Computed values

| Compound | Symmetry | Functional | Result |
|---|---|---|---|
| AgH2N | P42/ncm | optB88-vdW | unit cell volume (16 atoms) 149.9 Å³ |
| In₂ScYN₄ | P2/m | DFT-r2SCAN | unit cell volume 102.9 Å³; number of atoms in the cell 8; volume per atom 12.86 Å³ |
| AgNa₂AsSe₄ | I-4 | DFT-HSE06 | unit cell volume 430.5 Å³; number of formula units Z 2 |
| Al3N2P | P3m1 | DFT-PBEsol | cell volume (12 atoms) 157.8 Å³ |
| Mg4GeSe2S3 | Cm | PET-OMAD-S (machine-learned potential) | unit cell volume (Z = 2) 377.9 Å³ |
| lanthanum copper oxysulfide (LaCuOS) | P4/nmm | r2SCAN+D3 | unit cell volume (8 atoms) 132.7 Å³ |
| PdNiHfMg | Cmm2 | r2SCAN+rVV10 | unit cell volume (24 atoms) 387.7 Å³ |
| K2H2S | I4/mmm | DFT-HSE06 | unit cell volume 208.4 Å³; number of atoms in the cell 10 |
| RbBaSb | P63/mmc | DFT-r2SCAN | conventional cell volume (6 atoms) 243.8 Å³ |
| InB₄N₅ | I-4 | DFT-r2SCAN | cell volume 147.3 Å³; number of atoms in the cell 20 |
| BeHF | Pmna | r2SCAN+rVV10 | unit cell volume 137.0 Å³; number of atoms in the cell 12 |
| Sb4Te2S | R-3m | r2SCAN+D4 | unit cell volume (hexagonal axes) 646.2 Å³; number of atoms in the cell 21 |
| KC8 | Fddd | r2SCAN+rVV10 | unit cell volume 891.4 Å³; number of atoms in the cell 72 |
| ZnMg₃O₄ | R-3m | SevenNet-l3i5+D3(BJ) (machine-learned potential) | cell volume V (hexagonal axes) 227.3 Å³; number of formula units Z 3 |
| omega-Ta | P6/mmm | DFT-PBEsol | conventional cell volume (3 atoms) 54.02 Å³ |
| Zn₃BeTe₄ | R3m | DFT-r2SCAN | cell volume V (hexagonal axes, Z = 3) 651.0 Å³ |